Simulation summary

Crystal & Space group & System & Theory & Remark & Result \\
\hline
Ga1 In1 O4 Zn1 & R3m & N(O), site 3a at 0 0 0.1 & r²SCAN with HSE06 band edges & - & transition level above valence band (+1/0) 0.51 eV; transition level below conduction band (+1/0) 2.50 eV; transition level above valence band (0/-1) 2.38 eV; transition level below conduction band (0/-1) 0.63 eV \\
Cu2MgSiSe3S & Cm & S vacancy & r²SCAN with HSE06 band edges & - & transition level above valence band (+2/0) 0.64 eV; transition level below conduction band (+2/0) 1.58 eV \\
As1 P3 Si2 Zn2 & C2 & Al(Si) & HSE06 hybrid DFT & - & transition level above valence band (0/-1) 0.04 eV; transition level below conduction band (0/-1) 1.86 eV \\
As2 Ba3 O16 P4 & C2/c & O(i) & HSE06 hybrid DFT & further charges may be stable & transition level above valence band (0/-2) 2.95 eV; transition level below conduction band (0/-2) 3.22 eV \\
As1 Be1 P1 Sn1 & I212121 & O(P) & HSE06 hybrid DFT & further charges may be stable & transition level above valence band (+1/-1) 0.20 eV; transition level below conduction band (+1/-1) 1.18 eV; transition level above valence band (-1/-2) 1.27 eV; transition level below conduction band (-1/-2) 0.11 eV \\
β-Ga2O3 & C2/m & Vac(Ga) & HSE06 hybrid DFT & v_Ga(+2) can rearrange into a lower defect; the host may rearrange around v_Ga(+2); v_Ga(+1) can rearrange into a lower defect; the host may rearrange around v_Ga(+1); v_Ga can rearrange into a lower defect & transition level above valence band (+2/+1) 0.36 eV; transition level below conduction band (+2/+1) 3.83 eV \\
Al1 Cu1 S1 Te1 & Cc & Vac(Al) & HSE06 hybrid DFT & further charges may be stable & transition level above valence band (-1/-2) 0.75 eV; transition level below conduction band (-1/-2) 1.73 eV; transition level above valence band (-2/-3) 1.52 eV; transition level below conduction band (-2/-3) 0.96 eV \\
quartz-type GeO2 & - & Si(Ge)–Y(Ge) center & PBE0 & Si_Ge–Y_Ge can rearrange into a lower defect & transition level above valence band (0/-1) 2.20 eV \\
O25 P6 Si5 & R-3 & N(O), site 18f at 0.02 0.82 0.41 & r²SCAN with HSE06 band edges & - & transition level above valence band (+1/0) 0.13 eV; transition level below conduction band (+1/0) 7.71 eV; transition level above valence band (0/-1) 2.63 eV; transition level below conduction band (0/-1) 5.21 eV \\
CsOH·3H2O & P21/c & Vac(O), site 4e at 0.3 0.53 0.11 & r²SCAN+rVV10 with HSE06 band edges & further charges may be stable & transition level above valence band (+2/0) 3.91 eV; transition level below conduction band (+2/0) 2.60 eV \\
amorphous Al3O3N & - & F on O's site, mean over sites & r2SCAN meta-GGA & the same calculation in HSE06 failed its lab check in oxides; a learned potential made the glass & transition level above valence band (+1/0) 3.59 eV; transition level above valence band (0/-1) 2.82 eV; transition level above valence band (+1/-1) 3.21 eV \\
B1 Rb1 S3 & P21/c & P(S), site 4e at 0.43 0.68 0.67 & r²SCAN with HSE06 band edges & - & transition level above valence band (+1/0) 0.86 eV; transition level below conduction band (+1/0) 2.61 eV; transition level above valence band (0/-1) 1.30 eV; transition level below conduction band (0/-1) 2.17 eV \\
wurtzite AlN & - & Hf(Al)–Zr(Al) center & r2SCAN meta-GGA & at or just beyond a band edge in HSE06 & transition level above valence band (-1/-2) 5.05 eV \\
Ca1 Ge1 Li2 O4 & I-42m & Li(Ge) & HSE06 hybrid DFT & - & transition level above valence band (+3/+2) 0.72 eV; transition level below conduction band (+3/+2) 5.45 eV; transition level above valence band (0/-1) 1.73 eV; transition level below conduction band (0/-1) 4.44 eV; transition level above valence band (-1/-3) 3.16 eV; transition level below conduction band (-1/-3) 3.02 eV \\
Mo4 O15 Y2 & P21/c & Nb(Mo), site 4e at 0.12 0.1 0.16 & r²SCAN with HSE06 band edges & further charges may be stable & transition level above valence band (+2/+1) 0.75 eV; transition level below conduction band (+2/+1) 4.05 eV \\
GaAl3N4 & Cm & interstitial Al & HSE06 hybrid DFT & - & transition level above valence band (0/-1) 4.64 eV; transition level below conduction band (0/-1) 0.25 eV \\